r2SCAN gives Rb3BaBi(P2O7)2 in P21 an elastic constant (C44) of 20.8 GPa, an elastic constant (C55) of 15.0 GPa, an elastic constant (C66) of 15.0 GPa, an elastic constant (C15) of 0.6 GPa, an elastic constant (C25) of 1.7 GPa and an elastic constant (C35) of -1.0 GPa. r2SCAN gives LaMg7Zn5 in Imm2 an elastic constant (C11) of 97.7 GPa, an elastic constant (C12) of 34.2 GPa, an elastic constant (C13) of 29.8 GPa, an elastic constant (C22) of 119 GPa, an elastic constant (C23) of 14.2 GPa and an elastic constant (C33) of 124 GPa. r²SCAN+rVV10 predicts that C6H6IN in P32, #145 has an elastic constant (C11) of 20.6 GPa, an elastic constant (C12) of 8.1 GPa, an elastic constant (C13) of 8.1 GPa, an elastic constant (C33) of 13.5 GPa, an elastic constant (C44) of 5.8 GPa and an elastic constant (C14) of -2.7 GPa. r2SCAN gives HfZrNb2Ge2 in I4mm an elastic constant (C11) of 201 GPa, an elastic constant (C12) of 165 GPa, an elastic constant (C13) of 87.5 GPa, an elastic constant (C33) of 311 GPa, an elastic constant (C44) of 81.9 GPa and an elastic constant (C66) of 139 GPa. r2SCAN predicts that Ti2Cu2Zn in Cmmm, #65 has an elastic constant (C11) of 234 GPa, an elastic constant (C12) of 94.7 GPa, an elastic constant (C13) of 97.4 GPa, an elastic constant (C22) of 254 GPa, an elastic constant (C23) of 72.3 GPa and an elastic constant (C33) of 190 GPa. r2SCAN predicts that YbAg2 in Imma, #74 has an elastic constant (C11) of 100 GPa, an elastic constant (C12) of 39.4 GPa, an elastic constant (C13) of 75.5 GPa, an elastic constant (C22) of 80.4 GPa, an elastic constant (C23) of 39.1 GPa and an elastic constant (C33) of 102 GPa. r2SCAN gives Ca2ZnIn3 in Cm an elastic constant (C44) of 33.0 GPa, an elastic constant (C55) of 28.5 GPa, an elastic constant (C66) of 31.9 GPa, an elastic constant (C15) of 5.9 GPa, an elastic constant (C25) of 5.8 GPa and an elastic constant (C35) of 3.2 GPa. r2SCAN gives MnCoSi2 in P21, #4 an elastic constant (C44) of 102 GPa, an elastic constant (C55) of 127 GPa, an elastic constant (C66) of 109 GPa, an elastic constant (C15) of -3.5 GPa, an elastic constant (C25) of -0.1 GPa and an elastic constant (C35) of 0.3 GPa.